compound, symmetry, case, theory, remark, result
TiNiP, P6̄2m, -, r²SCAN, -, minimum Ni–P interatomic distance 2.27 angstrom; minimum Ti–P interatomic distance 2.45 angstrom
YGe₃, Cmcm, external pressure of 8 GPa, SevenNet-l3i5 (machine-learned potential), -, volume per atom 19 Å^3/atom
ordered In₀.₆₂₅Ga₀.₃₇₅As, C2/m, -, HSE06, doubtful, DOS near EF (about ±0.4 eV) 0.398 states/eV per atom
Ca₂La₂Ir, P4/mmm, -, r²SCAN, -, volume-specific absorption cross-section σ_abs/V of a small sphere in H₂O (400–700 nm) 29 μm²/μm³; volume-specific absorption cross-section σ_abs/V of a small sphere in H₂O (700–1350 nm) 6.1 μm²/μm³
CuBTe2, I-42d, (110) surface, r²SCAN+rVV10, -, surface energy 0.5 J/m²
BaCrCoP₂, I4̄m2, -, r²SCAN, -, volume per atom 19 Å^3/atom
cubic SrTiO₃, Pm3̄m, substitutional La on the Ti site (La_Ti), HSE06, "The perfect crystal gains by a distortion that a defect or a carrier set off in another calculation, so it is probably unstable at 0 K, and these numbers are for the undistorted form", E(-/+) - E_VBM 0.98 eV; E_CBM - E(-/+) 2.35 eV
SrCaSiO₄, Cmcm, -, mBJ, -, computed smallest valence-to-conduction band gap at the same k-point 5.879 eV